Simulation summary

crystal  symmetry  case  theory  remark  result
carbon diselenide  P4_2/mnm  -  G0W0+BSE  -  binding energy of the lowest zero-momentum exciton 1.602 eV; energy of the lowest optically active exciton 3.131 eV; real part of the complex refractive index at 589 nm with excitonic effects 2.049
Ge1 O8 Si3  P-4  -  HSE06+BSE  -  binding energy of the lowest zero-momentum exciton 1.782 eV; energy of the lowest optically active exciton 5.413 eV; real part of the complex refractive index at 589 nm with excitonic effects 1.588
double perovskite Ba2MgUO6  -  +1% biaxial strain in the (111) plane  HSE06+BSE  doubtful  binding energy of the lowest zero-momentum exciton 1.614 eV
In1 Nb1 O8 P2  C2/m  at 6 GPa  HSE06+BSE  -  binding energy of the lowest zero-momentum exciton 0.662 eV; energy of the lowest optically active exciton 1.364 eV
C2H6Zn  P2_1/c  -  HSE06+BSE  -  binding energy of the lowest zero-momentum exciton 1.290 eV; energy of the lowest optically active exciton 4.472 eV; real part of the complex refractive index at 589 nm with excitonic effects 1.885
Cu1 Na2 O2 Rb1  I4/mmm  on the lattice of CsNa2CuO2  HSE06+BSE  -  binding energy of the lowest zero-momentum exciton 1.574 eV; energy of the lowest optically active exciton 2.957 eV
sulfur(IV) oxide  P2_1  at 1 GPa  HSE06+BSE  -  binding energy of the lowest zero-momentum exciton 3.395 eV; energy of the lowest optically active exciton 1.439 eV
Hf1 O7 Si2 Sr1  Cmcm  -  HSE06+BSE  -  binding energy of the lowest zero-momentum exciton 1.425 eV; energy of the lowest optically active exciton 4.930 eV; real part of the complex refractive index at 589 nm with excitonic effects 1.804